Computed values

Within r²SCAN+rVV10, C18H13BrN2O (space group P-1) is found to have an EFG V<sub>zz</sub> (O) of 14.5 ×10²¹ V/m², a η of the EFG at O of 0.35, an abs(C<sub>Q</sub>) for O of 8.95 MHz, a highest nuclear quadrupole resonance frequency of oxygen of 2.63 MHz, an EFG V<sub>zz</sub> (Br) of 73.1 ×10²¹ V/m² and a η of the EFG at Br of 0.06.
NbAu2Co (space group P4/mmm) (on the lattice of NbIr2Co) was studied in PBEsol, where its average nearest-neighbor distance equals 2.680 Å and its average Au-site bond length (12 nearest neighbors) equals 2.686 Å.
Within r2SCAN, GeMoO4 (space group Cmmm) is found to have a bulk modulus of 258 GPa.
Within r2SCAN, Al<sub>3</sub>Ga<sub>3</sub>Mn<sub>2</sub> (space group C222) (biaxially strained by +2.4% in the (001) plane, cell otherwise fixed) is found to have a magnetic moment of 0.65 μB per atom.
Electrons in disodium phosphite (space group P2<sub>1</sub>/c) was studied in r²SCAN + spin-orbit coupling, where its thermoelectric power (TEP) at 600 K with doping of 1e+18 per cubic centimetre equals -677 uV/K, its thermoelectric power (TEP) at 600 K with doping of 1e+19 per cubic centimetre equals -479 uV/K, its thermoelectric power (TEP) at 600 K with doping of 1e+20 per cubic centimetre equals -282 uV/K and its thermoelectric power (TEP) at 600 K with doping of 1e+21 per cubic centimetre equals -96 uV/K.
Ca<sub>4</sub>O<sub>11</sub>Ti<sub>4</sub> (space group P1) was studied in r²SCAN+U, where its bulk modulus equals 156 GPa.
Within r²SCAN+rVV10, At<sub>6</sub>CeNaRb<sub>2</sub> (space group Fm-3m) is found to have a number of 6p electrons per astatine atom in filled states of 5.5 and an astatine 6p band centre (filled states only, valence band top at zero) of -2.18 eV.
Within r2SCAN, Dy<sub>2</sub>OS<sub>2</sub> (space group P2<sub>1</sub>/c) is found to have a stiffness coefficient c<sub>11</sub> of 156 GPa, a stiffness coefficient c<sub>12</sub> of 71.6 GPa, a stiffness coefficient c<sub>13</sub> of 57.8 GPa, a stiffness coefficient c<sub>22</sub> of 167 GPa, a stiffness coefficient c<sub>23</sub> of 84.1 GPa and a stiffness coefficient c<sub>33</sub> of 161 GPa.
Cd<sub>2</sub>SSe<sub>3</sub> (space group P2<sub>1</sub>) (temperature: 300) was studied in Boltzmann equation in r²SCAN+rVV10, where its r2SCAN BTE lattice thermal conductivity at 300 K, averaged over x, y and z equals 1.64 W/mK, its lowest directional κ<sub>L</sub> at 300 K (r2SCAN, phonon BTE) equals 1.59 W/mK, its lattice thermal conductivity anisotropy ratio κ<sub>max</sub>/κ<sub>min</sub> at 300 K (BTE, r2SCAN) equals 1.08, its mean relative phonon linewidth at 300 K (BTE, r2SCAN) equals 3.91 % and its proportion of κ<sub>L</sub> due to wave-like phonon tunnelling at 300 K (Boltzmann equation, r2SCAN) equals 12.92 %.
Within r²SCAN+DMFT at 600 K with a fixed double counting, Co<sub>3</sub>H<sub>2</sub>LiNi<sub>4</sub> (space group P-3m1) (double counting: fixed, bands: r2scan, kelvin: 600) is found to have a magnetic-ion PDOS normalized to the total DOS at the poorer DMFT gap edge (0 when the gap is absent or determined by a wide band) of 0.00 %.
IrO<sub>9</sub>Sc<sub>2</sub>Sr<sub>3</sub> (space group P-3m1) was studied in r2SCAN, where its ab-plane effective electron mass equals 1.1 mₑ.
C<sub>12</sub>H<sub>8</sub>CoN<sub>4</sub> (space group C2/c) was studied in r²SCAN+rVV10 shifted to the HSE06 gap, where its refractive index at 589 nm for light polarized along b equals 1.72, its index of refraction at 589 nm for light polarized perpendicular to the ab-plane equals 1.78 and its refractive index for 589 nm light polarised parallel to the a-axis equals 2.13.
Within HSE06, a Ca<sub>Ga</sub>-Cl<sub>O</sub> pair in beta-gallia (space group C2/m) is found to have a net spin moment at charge +2 of 2 μ_B, a net spin moment at charge +1 of 1 μ_B and a net spin moment at charge 0 of 0 μ_B.
Within PBEsol with the coupling to phonons, AgSbTe<sub>3</sub> (space group R3m) is found to have an electronic specific heat coefficient γ of 12.43 mJ/(mol K²).
CrGe<sub>2</sub>O<sub>8</sub>Pa (space group I-4m2) was studied in r²SCAN+U, where its average spin moment per Cr atom including induced moments equals 3 μ_B.
NaCrHfTe4 (space group Cm) was studied in LAK, where its maximum local spin moment equals 3.278 μ_B.
Within r²SCAN+rVV10, CuInS<sub>4</sub>Si (space group I-4) is found to have a magnetic moment of 0.00 μB per atom.
silver(I) metaphosphate (space group P2<sub>1</sub>/c) was studied in r2SCAN, where its band gap pressure coefficient equals -23.5 meV/GPa, its computed bandgap volume deformation potential α<sub>V</sub> equals 0.55 eV, its computed dE_g^dir/d ln V equals 0.89 eV and its bulk modulus B equals 23.4 GPa.
Within r²SCAN+rVV10, AgSbSe<sub>3</sub>Sr (space group P2<sub>1</sub>/m) is found to have an EFG V<sub>zz</sub> (Ag) of 3.45 ×10²¹ V/m², a η of the EFG at Ag of 0.13, an EFG V<sub>zz</sub> (Sr) of 3.36 ×10²¹ V/m², a η of the EFG at Sr of 0.08, an abs(C<sub>Q</sub>) for Sr of 24.8 MHz and a highest nuclear quadrupole resonance frequency of strontium of 4.13 MHz.
Hf2PdZn3 (space group P6/mmm) was studied in r2SCAN, where its Bader volume averaged over Hf sites equals 15.0 Å^3, its Bader volume averaged over Pd sites equals 20.6 Å^3 and its Bader volume averaged over Zn sites equals 16.4 Å^3.
1T-vanadium(IV) sulfide (space group P-3m1) (+3.38% [11-20]/[0001] shear strain) was studied in LDA, where its computed band gap equals 0.00 eV.
perovskite copper(II) selenite (space group Pnma) was studied in HSE06, where its electronic dielectric constant equals 4.26, its RI equals 2.06, its birefringence δ equals 0.168, its reflectivity below the band gap equals 0.120 and its electronic polarisability equals 7.32 Å³ per formula unit.
P<sub>2</sub>S<sub>6</sub>Ti (space group Fdd2) was studied in r2SCAN, where its hole effective mass along the c axis equals 1.8 mₑ, its m*<sub>h</sub>,a equals 2.0 mₑ and its hole effective mass along b equals 2.4 mₑ.
MgO<sub>6</sub>RuSb (space group P4<sub>2</sub>nm) was studied in r2SCAN, where its ab-plane effective electron mass equals 2.1 mₑ and its m<sub>e</sub>* along c equals 2.4 mₑ.